{"compound": "orthorhombic yttrium fluoride", "system": "neutral fluorine vacancy (on the site with bonds of Y 2.29, Y 2.30, Y 2.30 Å), neutral charge state, unpaired electrons: 1", "method": "CCSD(T) embedded in RPA+", "remark": "not checked against measurements", "formation energy (against half a free F2 molecule) [eV]": 7.22}